## BiCa₄NTe (space group Cmcm), p-type conduction
HSE06+SOC results
Seebeck coefficient S at T = 600 K and doping concentration 1e+18 cm⁻³: 440 uV/K
Seebeck coefficient S at T = 600 K and doping concentration 1e+19 cm⁻³: 253 uV/K
Seebeck coefficient S at T = 600 K and doping concentration 1e+20 cm⁻³: 117 uV/K

## Ba₂MgO₃ (space group C2/c), p-type conduction
r2SCAN+SOC results
Seebeck coefficient S at T = 600 K and doping concentration 1e+18 cm⁻³: 797 uV/K
Seebeck coefficient S at T = 600 K and doping concentration 1e+19 cm⁻³: 599 uV/K
Seebeck coefficient S at T = 600 K and doping concentration 1e+20 cm⁻³: 401 uV/K
Seebeck coefficient S at T = 600 K and doping concentration 1e+21 cm⁻³: 209 uV/K

## BaMg2Al2N4 (space group Cm), holes
r2SCAN+SOC results
Seebeck coefficient S at T = 600 K and doping concentration 1e+18 cm⁻³: 718 uV/K
Seebeck coefficient S at T = 600 K and doping concentration 1e+19 cm⁻³: 520 uV/K
Seebeck coefficient S at T = 600 K and doping concentration 1e+20 cm⁻³: 325 uV/K
Seebeck coefficient S at T = 600 K and doping concentration 1e+21 cm⁻³: 155 uV/K

## Ag₄Se₄Ti (space group I4̄2m), conduction-band electrons
r2SCAN+SOC results
remark: The undoped crystal's own electrons and holes change the coefficient by 10 μV/K or more up to 10¹⁸ per cm³ at 900 K, and the second set's often at heavier doping and lower temperature too. Those values hang on the gap, and on giving electrons and holes the same relaxation time. r2SCAN usually makes a gap too narrow
Seebeck coefficient S at T = 600 K and doping concentration 1e+18 cm⁻³: -675 uV/K
Seebeck coefficient S at T = 600 K and doping concentration 1e+19 cm⁻³: -477 uV/K
Seebeck coefficient S at T = 600 K and doping concentration 1e+20 cm⁻³: -283 uV/K
Seebeck coefficient S at T = 600 K and doping concentration 1e+21 cm⁻³: -106 uV/K

## eulytine-type Bi₄Ge₃O₁₂, conduction-band electrons
HSE06+SOC results
Seebeck coefficient S at T = 600 K and doping concentration 1e+18 cm⁻³: -727 uV/K
Seebeck coefficient S at T = 600 K and doping concentration 1e+19 cm⁻³: -529 uV/K
Seebeck coefficient S at T = 600 K and doping concentration 1e+20 cm⁻³: -330 uV/K
Seebeck coefficient S at T = 600 K and doping concentration 1e+21 cm⁻³: -131 uV/K

## matlockite-type ClFSr (space group P4/nmm), conduction-band electrons
r2SCAN+SOC results
Seebeck coefficient S at T = 600 K and doping concentration 1e+18 cm⁻³: -512 uV/K
Seebeck coefficient S at T = 600 K and doping concentration 1e+19 cm⁻³: -316 uV/K
Seebeck coefficient S at T = 600 K and doping concentration 1e+20 cm⁻³: -138 uV/K

## BaCa2MgSi2O8 (space group P-3m1), electrons
r2SCAN+SOC results
Seebeck coefficient S at T = 600 K and doping concentration 1e+18 cm⁻³: -483 uV/K
Seebeck coefficient S at T = 600 K and doping concentration 1e+19 cm⁻³: -288 uV/K
Seebeck coefficient S at T = 600 K and doping concentration 1e+20 cm⁻³: -118 uV/K

## BeCu₂SiTe₄ (space group I4̄2m), conduction-band electrons
r2SCAN+SOC results
remark: The undoped crystal's own electrons and holes change the coefficient by 10 μV/K or more up to 10¹⁸ per cm³ at 300 K, up to 10¹⁹ at 600 K and up to 10²⁰ at 900 K, and the second set's often at heavier doping and lower temperature too. Those values hang on the gap, and on giving electrons and holes the same relaxation time. r2SCAN usually makes a gap too narrow. HSE06 gives these bands a gap of 0.64 eV
Seebeck coefficient S at T = 600 K and doping concentration 1e+18 cm⁻³: -78 uV/K
Seebeck coefficient S at T = 600 K and doping concentration 1e+19 cm⁻³: -226 uV/K
Seebeck coefficient S at T = 600 K and doping concentration 1e+20 cm⁻³: -139 uV/K
Seebeck coefficient S at T = 600 K and doping concentration 1e+21 cm⁻³: -89 uV/K